{"compound": "tetragonal InPa₂Pt₂", "space_group": "P4/mbm", "method": "DFT (r2SCAN)", "bulk modulus K [GPa]": 150}
{"compound": "rhombohedral CaCdO₆Sn₂", "space_group": "R3", "method": "DFT (r2SCAN)", "electron effective mass [m₀]": 0.29}